Calculated properties

ordered Mg<sub>0.5</sub>Cd<sub>0.5</sub>Ge<sub>2</sub> (space group P2/m, monoclinic) | DFT-HSE06 | theoretical band gap 0.0 eV
Sc<sub>2</sub>ReB<sub>6</sub> (space group Pbam, orthorhombic) | DFT-r2SCAN | E<sub>f</sub> -0.8 eV per atom